Computed values

* CoMo6Se8 (space group R-3, No. 148): DFT-r2SCAN volume 20.2 Å³/atom